Computed values

formula	symmetry	theory	energy below which phonons contribute half of the electrical resistivity at 77 K [meV]
tetragonal CuSb2Y	P4/nmm	DFT-r2SCAN	12